Calculated properties

Q: What does DFT-HSE06 give for LiSrP$_{3}$O$_{9}$(010) (P-1) (terminated by O over O, O and P, from the bulk band edges)?
A: The surface ionization energy is 9.6 eV.

Q: What does DFT-r2SCAN give for the (0001) surface of KTaS2 (P63/mmc)?
A: The surface ionization energy is 2.2 eV.

Task: estimate the rVV10 result for a two-dimensional (2D) nanosheet of Bi$_{2}$Sb$_{4}$Se$_{3}$Te$_{6}$ (Cm) (2 layers thick) (remark: doubtful).
Answer: surface ionization energy 5.2 eV

Task: estimate the DFT-r2SCAN result for the (100) surface of K2NaNbSe4 (I-42m) (15.9 Å film) (remark: doubtful: the cells may differ in a second way, such as a distortion that only some of them made, so their differences needn't come from the stated change).
Answer: surface ionization energy 5.9 eV

Q: What does DFT-r2SCAN give for orthorhombic Ca$_{2}$Ge(100) (terminated by Ca over Ca, from the bulk band edges)?
A: The surface ionization energy is 2.4 eV.

Task: estimate the PBEsol+D3(BJ) result for MgCd$_{2}$Se$_{3}$(010) (Imm2) (6.4 Å slab).
Answer: surface ionization energy 6.0 eV

Task: estimate the r²SCAN+rVV10 result for Au$_{3}$Ga(NO$_{2}$)$_{4}$(NO$_{3}$)$_{16}$(1-20) (P-1).
Answer: surface ionization energy 8.0 eV

Q: What does DFT (LDA) give for MgSbSe$_{2}$I(100) (C2/m) (19.8 Å slab)?
A: The surface ionization energy is 5.5 eV.